Computed values

monoclinic Mg2Cd4TeSSe4 [#12] by LDA (remark: doubtful: it includes the strain energy of another functional's geometry) => formation energy referenced to the Immm phases of MgCd2SSe2 and MgCd2TeSe2 2.667 meV atom⁻¹